r²SCAN+rVV10 shifted to the HSE06 gap predicts that Hg2SiTe4 in I-42m has a calculated onset above band gap of 0.04 eV, an onset of direct absorption at 10 per μm of 2.20 eV, a direct absorption at 589 nm of 8.4 per μm and an efficiency of an ideal solar cell 0.5 μm thick by direct absorption of 30.6 %.